Simulation summary

NiCuLiF₆ [R3̄], transition: Curie
functional: PBE force theorem
Curie–Weiss temperature from the magnetic force theorem: -394 K
magnon bandwidth from the magnetic force theorem: 447 meV

CrMn₂I₄Br₃ [R3̄m], transition: Curie
functional: PBE force theorem
Curie–Weiss temperature from the magnetic force theorem: 43 K

CrTlRbF₄ [I4̄m2], transition: Néel
functional: PBE force theorem
Curie–Weiss temperature from the magnetic force theorem: -200 K
magnon bandwidth from the magnetic force theorem: 27 meV
magnon velocity from the magnetic force theorem: 24.5 km s⁻¹